rhombohedral KLa<sub>5</sub>O<sub>18</sub>Ti<sub>5</sub> (R3, no. 146) by GGA-PBEsol → unit cell volume (hexagonal axes, 87 atoms) 1041 Å³, volume per atom 11.97 Å³